Computed values

ZnSnN2 in P-6m2 / DFT-LDA / unit-cell volume (Z = 1): 56.69 Å³
Ag$_8$O$_3$S in P$\bar{4}$2m / MACE-MPA-0 (machine-learned potential) (remark: doubtful: it relaxed to a cell whose proportions differ from the given one's by over 8%) / unit-cell volume: 247.6 Å³ / number of atoms in the cell: 12 / volume per atom: 20.63 Å³
AlGa$_5$N$_6$ in P31m / MACE-MPA-0+D3(BJ) (machine-learned potential) / unit-cell volume (12 atoms): 135.1 Å³
La8Sc2Sb2SeS3 in C2/m / HSE / unit-cell volume: 953.5 Å³ / number of formula units Z: 2
Mo$_2$RuV$_3$ in P4/mmm / r²SCAN / unit-cell volume: 83.95 Å³ / number of formula units Z: 1
C$_2$CoK$_2$O$_6$ in C2/m / GGA-PBEsol / unit-cell volume (22 atoms): 260.5 Å³
EuMnCoP2 in I-4m2 / r²SCAN (remark: doubtful: it relaxed to a cell whose proportions differ from the given one's by over 8%) / unit-cell volume: 167.1 Å³ / number of atoms in the cell: 10
CoO$_4$U in Imma / r2SCAN+U / unit-cell volume: 296.2 Å³ / number of atoms in the cell: 24
bcc Sn in Im-3m / MS2 / unit-cell volume: 51.40 Å³ / number of atoms in the cell: 2
GeTa in F$\bar{4}$3m / PET-OMAD-S (machine-learned potential) / unit-cell volume: 192.6 Å³ / number of formula units Z: 4
MgSe$_5$Zn$_4$ in I$\bar{4}$ / DFT-LDA / unit-cell volume: 448.2 Å³ / number of atoms in the cell: 20 / volume per atom: 22.41 Å³
hexagonal-diamond Ge in P63/mmc / Tersoff (force field) / unit-cell volume: 90.50 Å³ / number of atoms in the cell: 4
AsBaRu in P4/nmm / rVV10 / unit-cell volume: 172.7 Å³ / number of atoms in the cell: 6
As$_4$Cu$_2$Mg$_2$Sr$_3$ in P$\bar{3}$m1 / PBE0 / unit-cell volume: 258.2 Å³ / number of formula units Z: 1
C$_2$Ge$_7$Si$_5$ in R3m / HISS / unit-cell volume (hexagonal axes): 767.9 Å³ / number of formula units Z: 3 / volume per atom: 18.28 Å³
AgHf$_2$Zr in P4/mmm / r²SCAN / unit-cell volume: 84.32 Å³ / number of formula units Z: 1
CdMgY$_2$Zn$_3$ in Cm / r²SCAN / unit-cell volume (14 atoms): 293.8 Å³
Be$_2$NaO$_3$Rb in Pna2$_1$ / r2SCAN+rVV10 / unit-cell volume: 375.2 Å³ / number of atoms in the cell: 28
cubic antiperovskite Cu$_3$NPd / HSE12s+SOC / unit-cell volume (5 atoms): 57.43 Å³
Si$_2$Ta in Cmcm / HSE / unit-cell volume (12 atoms): 178.4 Å³
AsBi$_4$La$_5$ in Immm / SevenNet-0 (machine-learned potential) / unit-cell volume (Z = 2): 708.3 Å³ / volume per atom: 35.41 Å³
Cd$_2$HgTe$_3$ in F222 / MACE-MPA-0 (machine-learned potential) / unit-cell volume: 885.3 Å³ / number of formula units Z: 4
NiRh2Al3 in P4/mmm / r²SCAN / unit-cell volume: 76.50 Å³ / number of formula units Z: 1
CoO$_3$Ti in Pnma / PET-OMat-S (machine-learned potential) / unit-cell volume (20 atoms): 203.4 Å³